| formula | space group | theory | result |
|---|---|---|---|
| AuCu3-type Pd3Mg | - | r2SCAN | conventional cell volume (4 atoms) 60.82 Å³ |
| CuMgPCl | Pmm2 | PBE | unit-cell volume 90.91 Å³; number of atoms in the cell 4 |
| Ag16Ca6N | Im-3m | r2SCAN | unit-cell volume (46 atoms) 936.1 Å³ |
| Ag2RbPSe4 | I222 | r²SCAN+rVV10 | unit cell volume (16 atoms) 421.1 Å³ |
| Ca4AsTe2Cl | I4/mmm | r²SCAN+D3(BJ) | conventional cell volume (16 atoms) 469.8 Å³ |
| ordered InTe0.25Se0.5S0.25 | P3m1 | PBE+D3(BJ) | cell volume 240.7 Å³; number of atoms in the cell 8 |
| zinc-blende AlP | F-43m | PBE | cell volume V 166.9 Å³; number of atoms in the cell 8 |
| vanadia | C2/m | r²SCAN+rVV10 | cell volume V (28 atoms) 349.4 Å³ |
| rutile tin(IV) oxide | P4_2/mnm | MACE-MPA-0 (machine-learned potential) | unit cell volume (Z = 2) 75.20 Å³ |
| Ru2CsSb2 | I4/mmm | r2SCAN | volume of the conventional unit cell 283.6 Å³; number of atoms in the cell 10; volume per atom 28.36 Å³ |
| Hf3CN2 | Immm | PET-OMAD-S (machine-learned potential) | cell volume 139.9 Å³; number of formula units Z 2 |
| AlZn4Ag5 | P4/mmm | r2SCAN | volume of the conventional unit cell 156.2 Å³; number of atoms in the cell 10 |
| tetragonal RhTi | - | AM05 | cell volume V 28.78 Å³; number of atoms in the cell 2 |
| IrSc2Mg | Fm-3m | optPBE-vdW | cell volume 299.7 Å³; number of atoms in the cell 16 |
| PuRh3 | Pm-3m | PBEsol | unit cell volume 60.93 Å³; number of formula units Z 1; volume per atom 15.23 Å³ |
| GeIrO3 | Pmma | r2SCAN | conventional cell volume (Z = 2) 146.6 Å³; volume per atom 14.66 Å³ |